Computed values

Task: estimate the r2SCAN+rVV10 result for Bi3Te2Cl10 in P-1.
Answer: average volume per atom 28.9 Å^3/atom

Q: What does DFT-r2SCAN give for HfTiCSb in P-6m2?
A: The real relative permittivity (n² − k²) at 633 nm is -3.4 and the imaginary permittivity ε″ at 633 nm is 20.

Q: What does PBE0 give for O at an interstitial site (O_{i}) in beta-trisilicon tetranitride?
A: The metastable trap level E_t − E_v (0/1-) is 2.92 eV.

Task: estimate the r2SCAN+rVV10 with HSE06 band edges result for a rhombohedral RbNdO2(0001)/rhombohedral Bi2Se3(0001) junction (remark: 4f levels left out).
Answer: valence band step from Bi2Se3 to RbNdO2 0.51 eV